{"compound": "I-42d silver indium sulfide (103)/I-42d silver gallium selenide (103) heterointerface, fit 4", "method": "HSE06 hybrid DFT", "remark": "not checked against measurements", "valence band discontinuity ΔEv (positive if higher in AgInS2) [eV]": -0.32, "conduction band discontinuity ΔEc (positive if higher in AgInS2) [eV]": -0.26}
{"compound": "Fm-3m ceria(111)/P-3m1 CaCd2As2(0001) heterointerface", "method": "r2SCAN+rVV10 with HSE06 band edges", "valence band discontinuity ΔEv (positive if higher in CeO2) [eV]": -2.79, "conduction band discontinuity ΔEc (positive if higher in CeO2) [eV]": -0.22}
{"compound": "P2_13 zirconium oxysulfide (110)/R-3m calcium cyanamide (11-20) heterointerface", "method": "r2SCAN+rVV10 with HSE06 band edges", "valence band discontinuity ΔEv (positive if higher in ZrOS) [eV]": -0.25, "conduction band discontinuity ΔEc (positive if higher in ZrOS) [eV]": -1.62}
{"compound": "P-421m BaS3(001) on Fm-3m Rb2TeCl6(100), fit 2", "method": "r2SCAN+rVV10 with HSE06 band edges", "valence band discontinuity ΔEv (positive if higher in BaS3) [eV]": 1.56, "conduction band discontinuity ΔEc (positive if higher in BaS3) [eV]": 0.942}
{"compound": "R-3 ZnSnF6(01-12) on P31c Si3N4(10-10)", "method": "r2SCAN+rVV10 with HSE06 band edges", "valence band discontinuity ΔEv (positive if higher in ZnSnF6) [eV]": -2.34, "conduction band discontinuity ΔEc (positive if higher in ZnSnF6) [eV]": -2.16}
{"compound": "Pm-3m potassium tantalate (110)/R3m barium titanate (11-20) heterointerface", "method": "r2SCAN+rVV10 with HSE06 band edges", "valence band discontinuity ΔEv (positive if higher in KTaO3) [eV]": -0.0439, "conduction band discontinuity ΔEc (positive if higher in KTaO3) [eV]": -0.281}
{"compound": "P63/mmc WS2(0001) on Pnma SrCaGe(001)", "method": "r2SCAN+rVV10 with HSE06 band edges", "valence band discontinuity ΔEv (positive if higher in WS2) [eV]": -1.09, "conduction band discontinuity ΔEc (positive if higher in WS2) [eV]": -0.444}
{"compound": "F-43m aluminum phosphide (110)/R-3m KNdS2(10-11) heterointerface, fit 3", "method": "r2SCAN+rVV10 with HSE06 band edges", "remark": "4f levels left out", "valence band discontinuity ΔEv (positive if higher in AlP) [eV]": 0.967, "conduction band discontinuity ΔEc (positive if higher in AlP) [eV]": 0.160}
{"compound": "Fm-3m lithium chloride (100)/P4_2/mnm cobalt(II) fluoride (100) heterointerface", "method": "r2SCAN+rVV10 with HSE06 band edges", "valence band discontinuity ΔEv (positive if higher in LiCl) [eV]": 0.0368, "conduction band discontinuity ΔEc (positive if higher in LiCl) [eV]": 2.96}
{"compound": "P63/mmc Sc2O2S(0001) on Fd-3m Si(111)", "method": "r2SCAN+rVV10 with HSE06 band edges", "valence band discontinuity ΔEv (positive if higher in Sc2O2S) [eV]": -1.97, "conduction band discontinuity ΔEc (positive if higher in Sc2O2S) [eV]": 0.156}
{"compound": "P31c silicon nitride (10-10)/R-3c lanthanum aluminate (10-14) heterointerface", "method": "r2SCAN+rVV10 with HSE06 band edges", "valence band discontinuity ΔEv (positive if higher in Si3N4) [eV]": 2.45, "conduction band discontinuity ΔEc (positive if higher in Si3N4) [eV]": 3.34}
{"compound": "P6_3/mmc indium monoselenide (0001)/Fm-3m yttrium nitride (100) heterointerface", "method": "r2SCAN+rVV10 with HSE06 band edges", "valence band discontinuity ΔEv (positive if higher in InSe) [eV]": -1.02, "conduction band discontinuity ΔEc (positive if higher in InSe) [eV]": -0.963}
{"compound": "Pnma bismuth trifluoride (010)/F-43m gallium nitride (100) heterointerface", "method": "r2SCAN+rVV10 with HSE06 band edges", "valence band discontinuity ΔEv (positive if higher in BiF3) [eV]": -1.72}
{"compound": "Fm-3m magnesium sulfide (100)/Imma Ca3GeO(121) heterointerface", "method": "r2SCAN+rVV10 with HSE06 band edges", "valence band discontinuity ΔEv (positive if higher in MgS) [eV]": -3.62, "conduction band discontinuity ΔEc (positive if higher in MgS) [eV]": -0.399}
{"compound": "F-43m cadmium telluride (110)/Pnma lanthanum indate (100) heterointerface", "method": "r2SCAN+rVV10 with HSE06 band edges", "valence band discontinuity ΔEv (positive if higher in CdTe) [eV]": 1.99, "conduction band discontinuity ΔEc (positive if higher in CdTe) [eV]": -1.07}
{"compound": "Fm-3m potassium bromide (100)/Pcca BiGaO3(100) heterointerface", "method": "r2SCAN+rVV10 with HSE06 band edges", "valence band discontinuity ΔEv (positive if higher in KBr) [eV]": -0.379, "conduction band discontinuity ΔEc (positive if higher in KBr) [eV]": 2.20}
{"compound": "Pmn2_1 Te2SO7(010)/I4_1/amd zirconium silicate (110) heterointerface", "method": "r2SCAN+rVV10 with HSE06 band edges", "valence band discontinuity ΔEv (positive if higher in Te2SO7) [eV]": -0.91, "conduction band discontinuity ΔEc (positive if higher in Te2SO7) [eV]": -2.58}
{"compound": "P4_2/mnm titanium dioxide (110)/P4_2/mnm nickel fluoride (110) heterointerface, fit 2", "method": "r2SCAN+rVV10 with HSE06 band edges", "valence band discontinuity ΔEv (positive if higher in TiO2) [eV]": 0.624, "conduction band discontinuity ΔEc (positive if higher in TiO2) [eV]": -1.99}
{"compound": "I-42d AgGaS2(110) on I-42d ZnSiAs2(110), fit 2", "method": "HSE06 hybrid DFT", "remark": "this method missed its lab check", "valence band discontinuity ΔEv (positive if higher in AgGaS2) [eV]": -0.88, "conduction band discontinuity ΔEc (positive if higher in AgGaS2) [eV]": -0.29}
{"compound": "Fm-3m SnF3(100)/Fm-3m lead selenide (100) heterointerface", "method": "r2SCAN+rVV10 with HSE06 band edges", "valence band discontinuity ΔEv (positive if higher in SnF3) [eV]": -3.44}
{"compound": "P4/nmm SmSF(001)/P6_3/mmc molybdenum diselenide (0001) heterointerface", "method": "r2SCAN+rVV10 with HSE06 band edges", "remark": "4f levels left out", "valence band discontinuity ΔEv (positive if higher in SmSF) [eV]": -1.63, "conduction band discontinuity ΔEc (positive if higher in SmSF) [eV]": -0.994}
{"compound": "Fddd Sc2Te3(001) on Fm-3m Rb2TeCl6(110)", "method": "r2SCAN+rVV10 with HSE06 band edges", "valence band discontinuity ΔEv (positive if higher in Sc2Te3) [eV]": 3.05, "conduction band discontinuity ΔEc (positive if higher in Sc2Te3) [eV]": 0.30}
{"compound": "Pnnm platinum dioxide (010)/Pnma yttrium scandate (100) heterointerface", "method": "r2SCAN+rVV10 with HSE06 band edges", "valence band discontinuity ΔEv (positive if higher in PtO2) [eV]": 1.68, "conduction band discontinuity ΔEc (positive if higher in PtO2) [eV]": -2.51}
{"compound": "F-43m indium arsenide (110)/Pbcn calcium metaborate (001) heterointerface", "method": "r2SCAN+rVV10 with HSE06 band edges", "valence band discontinuity ΔEv (positive if higher in InAs) [eV]": 3.10, "conduction band discontinuity ΔEc (positive if higher in InAs) [eV]": -3.83}